Compound; Symmetry; Functional; Result
MgPd2Sn2; P-3m1; r2SCAN; "cell volume (5 atoms) 98.45 Å³; volume per atom 19.69 Å³"
zinc-blende gallium(III) phosphide; No. 216; AM05; cell volume (Z = 4) 163.9 Å³
AlVP4O14; No. 2; r²SCAN+rVV10; "cell volume (Z = 2) 521.2 Å³; volume per atom 13.03 Å³"
titanium aluminum nitride (Ti3AlN4); No. 166; r²SCAN+rVV10; cell volume (hexagonal axes, Z = 3) 220.1 Å³
Ti2Ta3B6; Cmmm; r2SCAN; cell volume (Z = 2) 227.3 Å³
intermetallic ThZrPt2Sn2; No. 160; r2SCAN; cell volume (hexagonal axes, Z = 3) 430.4 Å³
lead scandium tin oxide (PbSc2SnO6); No. 146; PBEsol; "cell volume (hexagonal axes, Z = 3) 387.8 Å³; volume per atom 12.93 Å³"
Si2CGe; R3m; PBEsol; cell volume (hexagonal axes, 24 atoms) 357.3 Å³
intermetallic Fe5Rh4Al; No. 38; r2SCAN; "cell volume (Z = 2) 260.8 Å³; volume per atom 13.04 Å³"
gallium aluminum oxide (GaAlO3); No. 155; MACE-MPA-0 (machine-learned potential); cell volume (hexagonal axes, 60 atoms) 561.2 Å³
intermetallic HfCuIn; No. 186; HSE06; "cell volume 112.6 Å³; number of atoms in the cell 6; volume per atom 18.77 Å³"
niobium(IV) carbide; No. 194; r2SCAN; cell volume (Z = 6) 137.3 Å³
zirconium molybdenum nitride (ZrMoN2); No. 156; PBEsol; cell volume (12 atoms) 130.3 Å³
Sn4SiGe3; No. 160; r2SCAN; cell volume (hexagonal axes, 24 atoms) 683.8 Å³
lanthanum nickel platinum germanide (La2Ni3PtGe4); No. 115; r2SCAN; "cell volume 175.9 Å³; number of formula units Z 1"
tantalum niobium vanadium germanide (TaNbVGe2); No. 26; r2SCAN; "cell volume (Z = 2) 157.8 Å³; volume per atom 15.78 Å³"